Ni16 Sc6 Si7 [Fm-3m] by PBEsol, quasi-harmonic to first order, at constant pressure, with the electrons' part, if any -> constant-pressure heat capacity at 300 K calculated with PBEsol 676 J/(mol K)
ordered PtCd0.5Zn0.5 [P4/mmm] by PET-MAD, harmonic, on a structure that the potential relaxed and DFT didn't -> ω_upper/ω_lower of the lowest phonon gap (MLIP, 1 if none) 1, zero-point energy from a machine-learned potential 23.3 meV atom⁻¹, S_vib (298 K, MLIP) 80.4 J/(mol K)
CuAu-I-type GaAs0.5Sb0.5 by PBEsol -> wavenumber of the lowest-lying optical phonon at the Brillouin zone centre (negative if imaginary) 57.05 cm-1, average linear thermal expansion coefficient at 300 K 6.448 10⁻⁶/K, in-plane (⊥ c) coefficient of linear thermal expansion at 300 K 6.591 10⁻⁶/K, c-axis coefficient of thermal expansion (CTE) at 300 K 6.160 10⁻⁶/K, Grüneisen γ(300 K) 0.744, Cp(300 K) 47.36 J/(mol K)
MgGa [Pm-3m] by PBEsol, harmonic, at constant volume -> harmonic Cv(298 K) from PBEsol 47.6 J/(mol K)
Mg1 S1 Se1 Zn1 [P3m1] by PBEsol -> standard entropy at 298.15 K 127.80 J/(mol K)
Li [Im-3m], at 1 gigapascals by PBE -> average linear thermal expansion coefficient at 300 K 30.26 10⁻⁶/K, Grüneisen γ(300 K) 0.790, Cp(300 K) 23.14 J/(mol K), standard entropy at 298.15 K 26.64 J/(mol K) [measured: Li (Im-3m) at ambient pressure: Grüneisen parameter = 0.9 (298 K), heat capacity = 24.2 J/(mol K) (298 K); Li (bcc, Im-3m) at ambient pressure: linear thermal expansion coefficient = 46 10⁻⁶/K (300 K), standard entropy = 28 J/(mol K) (298 K)]
half-Heusler YNiBi [F-43m] by PET-OMAD-S (machine-learned potential) -> average linear thermal expansion coefficient at 300 K 12.44 10⁻⁶/K, Grüneisen γ(300 K) 1.760, Cp(300 K) 73.44 J/(mol K), standard entropy at 298.15 K 112.92 J/(mol K)
H1 Ir1 Ni1 Sc2 [P4/mmm], element: H by a learned potential, harmonic, at constant volume, on a structure that the potential relaxed and DFT didn't -> constant-volume heat capacity CV at 298 K (MLIP, harmonic approximation) 99.0 J/(mol K)
SrTa2O6 [P-31m] by PBEsol, quasi-harmonic to first order, at constant pressure, with the electrons' part, if any -> constant-pressure heat capacity at 300 K calculated with PBEsol 172.8 J/(mol K)
Mo3 Si1 Te3 [P63/m], element: Te by a learned potential, harmonic, on a structure that the potential relaxed and DFT didn't -> ω_upper/ω_lower of the lowest phonon gap (MLIP, 1 if none) 1.04, zero-point energy from a machine-learned potential 34.0 meV atom⁻¹, S_vib (298 K, MLIP) 223.3 J/(mol K), Te phonon band center (MLIP) 137 cm-1, single-axis rms vibrational amplitude of tellurium at 298 K with a machine learning interatomic potential 0.073 Å
TiAl3-type InPd3 by PET-OMAD-S (machine-learned potential) -> wavenumber of the lowest-lying optical phonon at the Brillouin zone centre (negative if imaginary) 133.1 cm-1, average linear thermal expansion coefficient at 300 K 14.33 10⁻⁶/K, Grüneisen γ(300 K) 2.698, Cp(300 K) 99.56 J/(mol K), standard entropy at 298.15 K 152.48 J/(mol K)
ordered Al0.75In0.25Sb [P-43m] by PET-OMAD-S (machine-learned potential) -> average linear thermal expansion coefficient at 300 K 8.370 10⁻⁶/K, Grüneisen γ(300 K) 0.957, Cp(300 K) 46.64 J/(mol K), standard entropy at 298.15 K 71.38 J/(mol K)